Simulation summary

Compound; Space group; System; Functional; Remark; Result
Sr3Nb2O7; I4/mmm; (101) surface, ending in O over Sr and O; r²SCAN; -; E_vac − EF 1.9 eV
Fe14CoSi; Cmmm; -; r²SCAN; -; volume per atom 12 Å³ per atom
trigonal RuIr intermetallic; P-3m1; (0001)-plane biaxial strain: -2%; vdW-DF; doubtful: the average over energy may be far from the value at the Fermi level itself, and can even change the other way; density of states N(E) averaged over approximately EF ± 0.2 eV 0.981 states/eV per atom
orthorhombic LiMgPtO4 (lithium magnesium platinum oxide); Imma; -; r²SCAN; -; "magnitude of ms(Pt) with SOC 0.29 Bohr magnetons; total spin mag. moment incl. SO coupling 0.93 μB per formula unit"